Simulation summary

Q: What does r2SCAN meta-GGA give for FeP4Si4 (P1)?
A: The stiffness matrix element C44 is 96.7 GPa, the stiffness matrix element C55 is 123 GPa, the stiffness matrix element C66 is 117 GPa, the stiffness matrix element C14 is -7.0 GPa, the stiffness matrix element C15 is 4.6 GPa and the stiffness matrix element C16 is 7.4 GPa.

Q: What does r2SCAN+U and HSE06 give for AsCaHNiO5 (P212121)?
A: The stiffness matrix element C44 is 52.5 GPa, the stiffness matrix element C55 is 51.4 GPa and the stiffness matrix element C66 is 50.0 GPa.

Task: estimate the r2SCAN+rVV10 result for C6H13CdNO9 (P21).
Answer: stiffness matrix element C44 7.9 GPa, stiffness matrix element C55 15.2 GPa, stiffness matrix element C66 14.0 GPa, stiffness matrix element C15 3.6 GPa, stiffness matrix element C25 -0.2 GPa and stiffness matrix element C35 2.8 GPa

Q: What does r2SCAN+rVV10 give for C11H23FeN2SSi2 (P-1)?
A: The stiffness matrix element C24 is -2.3 GPa, the stiffness matrix element C25 is 0.0 GPa, the stiffness matrix element C26 is 2.2 GPa, the stiffness matrix element C34 is -0.2 GPa, the stiffness matrix element C35 is 5.4 GPa and the stiffness matrix element C36 is 0.1 GPa.